compound & space group & system & theory & remark & result \\
\hline
Ba$_4$Nb$_2$TeO$_{12}$ & R3m, No. 160 & Te-site vacancy (V$_\text{Te}$) & r2SCAN with HSE06 band edges & - & unpaired electron count at charge -1 1; unpaired electron count at charge -2 0.00; unpaired electron count at charge -4 0.00; unpaired electron count at charge -6 0.00 \\
Mg$_3$Al$_2$Si$_3$O$_{12}$ & Ia$\bar{3}$d, No. 230 & Ti substituting for Al (Ti$_\text{Al}$) & r2SCAN with HSE06 band edges & - & unpaired electron count at charge +1 0.00; unpaired electron count at charge 0 1; unpaired electron count at charge -1 2 \\
BaAg$_2$MgV$_2$O$_8$ & P$\bar{3}$, No. 147 & Mo substituting for vanadium (Mo$_\text{V}$) & r2SCAN with HSE06 band edges & - & unpaired electron count at charge +1 0.00; unpaired electron count at charge 0 1; unpaired electron count at charge -1 0.00 \\
AgCu$_2$PS$_4$ & I$\bar{4}$2m, No. 121 & As substituting for S (As$_\text{S}$) & r2SCAN with HSE06 band edges & - & unpaired electron count at charge 0 1; unpaired electron count at charge -1 0.00 \\
AlWO4 & C2/m & interstitial H & r2SCAN with HSE06 band edges & further charges may be stable & unpaired electron count at charge +1 0.00; unpaired electron count at charge 0 1 \\
Na2Ge3P3 & C2/m & S on P's site, site 4i at 0.25 0 0.8 & r2SCAN with HSE06 band edges & further charges may be stable & unpaired electron count at charge +1 0.00; unpaired electron count at charge 0 1 \\
Sr$_2$ZrO$_4$ & Pbam, No. 55 & antisite Zr on the Sr sublattice (Zr$_\text{Sr}$) & r2SCAN with HSE06 band edges & further charges may be stable & unpaired electron count at charge +2 0.00; unpaired electron count at charge +1 1; unpaired electron count at charge 0 2 \\
BaTi2O5 & Pnma & Ba vacancy & r2SCAN with HSE06 band edges & - & unpaired electron count at charge +4 0.00; unpaired electron count at charge +3 1; unpaired electron count at charge +2 2; unpaired electron count at charge +1 1; unpaired electron count at charge 0 0.00; unpaired electron count at charge -2 0.00 \\
AgNO$_3$ & R3c, No. 161 & C substituting for O (C$_\text{O}$) & r2SCAN with HSE06 band edges & - & unpaired electron count at charge +1 1; unpaired electron count at charge 0 0.00; unpaired electron count at charge -1 1 \\
MgMoTeO$_6$ & P2$_1$2$_1$2, No. 18 & Al substituting for Mg (Al$_\text{Mg}$) & r2SCAN+rVV10 with HSE06 band edges & further charges may be stable & unpaired electron count at charge +1 0.00; unpaired electron count at charge 0 1 \\
RbZn(HSeO3)2Cl & P2/c & Rb vacancy & r2SCAN with HSE06 band edges & further charges may be stable & unpaired electron count at charge 0 1; unpaired electron count at charge -1 0.00 \\
Zn$_2$TaN$_3$ & Cmc2$_1$, No. 36 & antisite Zn on the N sublattice (Zn$_\text{N}$), site 4a at 0 0.35 0.86 & r2SCAN with HSE06 band edges & further charges may be stable & unpaired electron count at charge +3 0.00; unpaired electron count at charge +2 1; unpaired electron count at charge +1 0.00; unpaired electron count at charge 0 1; unpaired electron count at charge -1 0.00; unpaired electron count at charge -2 1 \\
CsNO$_2$ & P3$_1$21, No. 152 & K substituting for Cs (K$_\text{Cs}$) & r2SCAN with HSE06 band edges & - & unpaired electron count at charge +1 1; unpaired electron count at charge 0 0.00 \\
triclinic SmBO$_3$ & - & O self-interstitial (O$_\text{i}$) & r2SCAN with HSE06 band edges & further charges may be stable & unpaired electron count at charge 0 0.00; unpaired electron count at charge -1 1; unpaired electron count at charge -2 0.00 \\
HfS2 & R-3m & interstitial Hf & r2SCAN+rVV10 with HSE06 band edges & further charges may be stable & unpaired electron count at charge +4 0.00; unpaired electron count at charge +3 1 \\
In$_2$Ti$_2$O$_7$ & C2/m, No. 12 & O self-interstitial (O$_\text{i}$) & r2SCAN with HSE06 band edges & further charges may be stable & unpaired electron count at charge +2 0.00; unpaired electron count at charge +1 1; unpaired electron count at charge 0 0.00; unpaired electron count at charge -2 0.00 \\
akimotoite (MgSiO3) & R-3 & Si on Mg's site & r2SCAN with HSE06 band edges & - & unpaired electron count at charge +2 0.00; unpaired electron count at charge +1 1; unpaired electron count at charge 0 0.00; unpaired electron count at charge -1 1; unpaired electron count at charge -2 0.00 \\
CsKZrS$_3$ & C2/c, No. 15 & Nb substituting for Zr (Nb$_\text{Zr}$) & r2SCAN+rVV10 with HSE06 band edges & - & unpaired electron count at charge +1 0.00; unpaired electron count at charge 0 1; unpaired electron count at charge -1 2 \\
NaCl-type SrS & - & Sr self-interstitial (Sr$_\text{i}$) & r2SCAN+rVV10 with HSE06 band edges & further charges may be stable & unpaired electron count at charge +2 0.00; unpaired electron count at charge +1 1 \\
corundum-type Mg$_4$Nb$_2$O$_9$ & - & Al substituting for Mg (Al$_\text{Mg}$), site 4d at 1/3 2/3 0.31 & r2SCAN with HSE06 band edges & further charges may be stable & unpaired electron count at charge +1 0.00; unpaired electron count at charge 0 1 \\
Ag$_3$TaS$_4$ & P$\bar{4}$3m, No. 215 & Ag-site vacancy (V$_\text{Ag}$) & r2SCAN+rVV10 with HSE06 band edges & - & unpaired electron count at charge 0 1; unpaired electron count at charge -1 0.00 \\
HgZnS$_2$ & P$\bar{4}$m2, No. 115 & Ni substituting for Zn (Ni$_\text{Zn}$) & r2SCAN with HSE06 band edges & further charges may be stable & unpaired electron count at charge +1 3; unpaired electron count at charge 0 2 \\
Sr3B6O11F2 & P21 & S on F's site, site 2a at 0.37 0.92 0.39 & r2SCAN with HSE06 band edges & - & unpaired electron count at charge +3 0.00; unpaired electron count at charge +2 1; unpaired electron count at charge +1 0.00; unpaired electron count at charge 0 1; unpaired electron count at charge -1 0.00 \\
β-LiAsSe$_2$ & - & antisite Se on the As sublattice (Se$_\text{As}$) & r2SCAN with HSE06 band edges & - & unpaired electron count at charge +1 0.00; unpaired electron count at charge 0 1; unpaired electron count at charge -1 0.00 \\
Mg$_2$GeSiN$_4$ & Pmn2$_1$, No. 31 & N-site vacancy (V$_\text{N}$), site 2a at 0 0.64 0.65 & r2SCAN with HSE06 band edges & further charges may be stable & unpaired electron count at charge +2 1; unpaired electron count at charge +1 0.00; unpaired electron count at charge 0 1; unpaired electron count at charge -1 0.00 \\
TiSiO4 & F-43m & interstitial H & r2SCAN with HSE06 band edges & - & unpaired electron count at charge +1 0.00; unpaired electron count at charge 0 1; unpaired electron count at charge -1 0.00 \\
Hf$_3$O$_3$N$_2$ & Cmcm, No. 63 & S substituting for N (S$_\text{N}$) & r2SCAN with HSE06 band edges & - & unpaired electron count at charge +1 0.00; unpaired electron count at charge -1 0.00; unpaired electron count at charge -2 1 \\
Mg3WN4 & Pmn21 & Al on Mg's site, site 4b at 0.25 0.33 0.5 & r2SCAN with HSE06 band edges & further charges may be stable & unpaired electron count at charge +1 0.00; unpaired electron count at charge 0 1 \\
spinel MgSc$_2$Se$_4$ & - & Zr substituting for Sc (Zr$_\text{Sc}$) & r2SCAN with HSE06 band edges & - & unpaired electron count at charge +1 0.00; unpaired electron count at charge 0 1 \\
HfTiO$_4$ & P$\bar{1}$, No. 2 & Hf self-interstitial (Hf$_\text{i}$) & r2SCAN with HSE06 band edges & further charges may be stable & unpaired electron count at charge +4 0.00; unpaired electron count at charge +3 1 \\
BeSiAsP & Cc, No. 9 & O substituting for As (O$_\text{As}$) & r2SCAN with HSE06 band edges & - & unpaired electron count at charge +1 0.00; unpaired electron count at charge 0 1; unpaired electron count at charge -1 0.00 \\
alpha-Sr3(PO4)2 & R-3m & interstitial Li & r2SCAN with HSE06 band edges & further charges may be stable & unpaired electron count at charge +1 0.00; unpaired electron count at charge 0 1 \\